monoclinic RuYO$_4$ in P2$_1$/c was studied in hybrid DFT (HSE06), where its cell volume equals 284.9 Å³, its number of atoms in the cell equals 24 and its volume per atom equals 11.87 Å³.